Crystal & Symmetry & System & Theory & Result \\
\hline
DyPaNi$_2$B$_8$ & #26 & (104) surface plane, NSP calculation & r²SCAN & surface formation energy 2.03 J/m^2 \\
Mo$_7$Se$_8$ & #2 & - & r²SCAN & G 34 GPa; elastic modulus 84 GPa \\